First-principles data

Ba2Pd6PtSb in C2/m was studied in DFT (r2SCAN), where its elastic constant (C46) equals -7.5 GPa.

WO(P2O7) in C2/m was studied in r²SCAN+rVV10, where its elastic constant (C44) equals 73.2 GPa, its elastic constant (C55) equals 42.7 GPa, its elastic constant (C66) equals 25.0 GPa, its elastic constant (C15) equals -14.6 GPa, its elastic constant (C25) equals -23.3 GPa and its elastic constant (C35) equals -47.5 GPa.

Within DFT (r2SCAN), Nb3MoB8 in P6/mmm is found to have a calculated band gap of 0.00 eV.

Ag2RuCl6 in P-1 was studied in r²SCAN+rVV10, where its largest spin moment within a sphere equals 1.19 μB.

AgCuGaF6 in C2/c (T = 300 K) was studied in DFT (r2SCAN), where its lattice thermal conductivity within one 100 nm grain (a) equals 1.3 W/(m K), its lattice thermal conductivity within one 100 nm grain (b) equals 1.4 W/(m K) and its lattice thermal conductivity within one 100 nm grain (c) equals 0.68 W/(m K).

B3N2As in R32 was studied in GFN1-xTB (tight binding) (remark: doubtful: it relaxed to a cell whose proportions differ from the given one's by over 8%), where its bulk modulus equals 75 GPa.

Within QSGW, RbK2NaCl4 in P2/m is found to have a calculated band gap of 8.84 eV.

Ge3S2Se in Immm was studied in PET-MAD-S 1.6 (machine-learned potential) (remark: without LO-TO splitting), where its highest zone-center phonon frequency equals 191 cm-1.

yttrium oxycarbonate (Y2O2(CO3)) in Ama2 was studied in DFT (r2SCAN), where its mean electron effective mass equals 1.10 m_e.

Sr2NbSbO7 in Cm was studied in SevenNet-l3i5 (machine-learned potential), where its bulk modulus equals 112 GPa.

Na2Li2PaS4 in C2/m was studied in DFT (r2SCAN), where its electron mass (along b) equals 2.2 m_e, its electron mass (at 13° from a) equals 29 m_e and its electron mass (at 13° from the normal to the ab plane) equals 49 m_e.

Within DFT-PBEsol, Mg2ScCu in I4/mmm is found to have a density of states within about 0.2 eV of the Fermi level of 0.725 states/eV per atom, a shear modulus (Hill average) of 30.91 GPa, a Young's modulus (Hill average) of 78.58 GPa, an elastic constant C11 of 92.65 GPa, an elastic constant C12 of 33.48 GPa and an elastic constant C13 of 48.28 GPa.

Within r²SCAN+U, BaCrP2O7 in P-1 (at 600 K) is found to have a median speed (heat carriers along the best direction) of 1.9 km/s and a median lifetime (heat carriers along the best direction) of 0.99 ps.

Within r²SCAN+U shifted to the HSE06 gap, CrWO3 in P21/c is found to have a refractive index at 589 nm (along c) of 2.70, a refractive index at 589 nm (along b) of 2.94 and a refractive index at 589 nm (perpendicular to the bc plane) of 2.95.

Sc5Ni2Pt in I4/mcm was studied in DFT (r2SCAN), where its colour CIELAB (L*) equals 75, its colour CIELAB (a*) equals 1, its colour CIELAB (b*) equals 3 and its colour CIELAB (C*) equals 3.

Within r²SCAN+rVV10, cesium metavanadate (CsVO3) in Pbcm is found to have a shear modulus of 16 GPa and a Young's modulus of 40 GPa.

A N_O center in C10H10Na2O8S2 in P21/c (Wyckoff position 4e at (0.18, 0.61, 0.84)) was studied in r²SCAN+rVV10 with HSE06 band edges, where its transition level above valence band (0/-1) equals 2.95 eV and its transition level below conduction band (0/-1) equals 0.79 eV.

Within r²SCAN+rVV10, Ag2TcBr4F2 in P-1 is found to have an energy above hull of 21 meV/atom, a cohesive energy of 3.30 eV/atom and a density of 5.70 g/cm³.

Na2TaNbN4 in P2/m was studied in DFT (r2SCAN), where its distance to the next valence band equals 0.00 eV.

Nb9Fe2Ru in C2/m was studied in SevenNet-0 (machine-learned potential) (remark: without LO-TO splitting), where its highest zone-center phonon frequency equals 181 cm-1.

Y2OI3 in C2/m was studied in r²SCAN+rVV10, where its bulk over shear modulus equals 1.70, its longitudinal sound speed equals 2.61 km/s, its transverse sound speed equals 1.50 km/s, its mean sound speed equals 1.67 km/s, its Debye temperature equals 156 K and its minimum lattice thermal conductivity equals 0.31 W/(m K).

Within DFT (r2SCAN), TiRh in Cmcm is found to have a wavelength (dip in reflectance) of 520 nm and a reflectance (dip in reflectance) of 49 %.

Within r²SCAN+SOC, Ba2SrY2Cu2PtO10 in C2/m is found to have an orbital moments (spins along b, Cu) of 0.022 μB.

Within DFT (r2SCAN), moganite-type aluminum phosphate is found to have an elastic constant (C44) of 10.7 GPa, an elastic constant (C55) of 32.7 GPa, an elastic constant (C66) of 26.6 GPa, an elastic constant (C15) of -5.3 GPa, an elastic constant (C25) of 5.1 GPa and an elastic constant (C35) of 2.5 GPa.